{"formula": "Al₂Sc", "sg": "I4₁/amd, #141", "xc": "DFT (LDA)", "magnetic moment per formula unit [μB]": 0.00}
{"formula": "Na₃O₁₅Si₆Y", "sg": "C2/m, #12", "xc": "DFT-r2SCAN", "magnetic moment per formula unit [μB]": 0.00}
{"formula": "FeIn₂SSe₃", "sg": "P2₁/m, #11", "xc": "r2SCAN+rVV10", "magnetic moment per formula unit [μB]": 0.00}
{"formula": "FNa₅O₁₆Si₄Y₄", "sg": "I4̄, #82", "xc": "DFT-r2SCAN", "magnetic moment per formula unit [μB]": 0.00}
{"formula": "Cs2MgAg2P2", "sg": "C2/m", "xc": "DFT-HSE06", "magnetic moment per formula unit [μB]": 0.00}
{"formula": "CoFe₂Pd", "sg": "P4mm, #99", "xc": "DFT-PBEsol", "remark": "another spin order may be lower", "magnetic moment per formula unit [μB]": 7.52}
{"formula": "EuGeO₆Ta", "sg": "P312, #149", "xc": "DFT-r2SCAN", "magnetic moment per formula unit [μB]": 6.00}
{"formula": "GeHPO3", "sg": "Pc", "xc": "DFT-r2SCAN", "magnetic moment per formula unit [μB]": 0.00}
{"formula": "GeLiN₃Si", "sg": "Cc, #9", "xc": "DFT-PBE", "magnetic moment per formula unit [μB]": 0.00}
{"formula": "CsF₅Tl₄", "sg": "I4̄, #82", "xc": "DFT-HSE06", "magnetic moment per formula unit [μB]": 0.00}
{"formula": "Cr₂Ga₄Hf", "sg": "I4/mmm, #139", "xc": "DFT-r2SCAN", "magnetic moment per formula unit [μB]": 0.00}
{"formula": "CuEu₂P₂Pd", "sg": "P6̄m2, #187", "xc": "PBEsol+SOC", "remark": "another spin order may be lower", "magnetic moment per formula unit [μB]": 13.42}